Crystal; Symmetry; Method; Result
Si2CGe; R3m; GFN1-xTB (tight binding); "volume of the conventional unit cell (hexagonal axes, Z = 3) 199.1 Å³; volume per atom 16.59 Å³"
N3S3F3; R-3; HSE06+D3; "volume of the conventional unit cell (hexagonal axes) 835.4 Å³; number of formula units Z 6; volume per atom 15.47 Å³"
hexagonal strontium nickelate; P63/mmc; DFT (r2SCAN); "volume of the conventional unit cell 118.6 Å³; number of formula units Z 2"
AlScMg2O5; P63mc; DFT (PBE); "volume of the conventional unit cell 203.2 Å³; number of formula units Z 2"
AuLi4H3; R-3m; vdW-DF3-opt2; "volume of the conventional unit cell (hexagonal axes, 24 atoms) 240.0 Å³; volume per atom 10.00 Å³"
Rb2MnF6 (rubidium hexafluoromanganate(IV)); Fm-3m; DFT (PBEsol); "volume of the conventional unit cell 606.3 Å³; number of formula units Z 4"
VNb2TaO10; Cm; DFT (r2SCAN); "volume of the conventional unit cell 370.4 Å³; number of atoms in the cell 28"
Zr2CuGe; P4/mmm; hybrid DFT (HSE06); "volume of the conventional unit cell 71.50 Å³; number of atoms in the cell 4"
KHTeO3; P-1; MACE-MPA-0 (machine-learned potential); volume of the conventional unit cell (12 atoms) 218.8 Å³
Bi3S3O2; I4/mmm; rVV10; volume of the conventional unit cell (32 atoms) 690.4 Å³
SnSi4; I41/a; r2SCAN+rVV10; "volume of the conventional unit cell 450.0 Å³; number of atoms in the cell 20"
CdBaSeTe; R3m; hybrid DFT (HSE06); "volume of the conventional unit cell (hexagonal axes) 386.6 Å³; number of formula units Z 3"
Co3NbTe4; P-43m; PET-OMat-S (machine-learned potential); "volume of the conventional unit cell 187.5 Å³; number of atoms in the cell 8; volume per atom 23.43 Å³"
NpS; Fm-3m; DFT (PBEsol); volume of the conventional unit cell (8 atoms) 159.0 Å³
AlRu2Nb; P4/mmm; DFT (LDA); "volume of the conventional unit cell 56.53 Å³; number of formula units Z 1; volume per atom 14.13 Å³"
GaAlP2; P-4m2; PET-OMAD-S+D3(BJ) (machine-learned potential); "volume of the conventional unit cell 79.05 Å³; number of formula units Z 1"